crystal & symmetry & method & result \\
\hline
trigonal NSn₂Ti₆ & #164 & r²SCAN & unit cell volume (Z = 1) 145.4 Å³ \\
cubic CoTh & #221 & r²SCAN & volume of the conventional unit cell (Z = 1) 43.72 Å³; volume per atom 21.86 Å³ \\
orthorhombic B₄Mo & #71 & MACE-MPA-0 (machine-learned potential) & cell volume (10 atoms) 86.42 Å³; volume per atom 8.642 Å³ \\
zircon-type GdO₄V & - & PBEsol & cell volume (24 atoms) 325.7 Å³ \\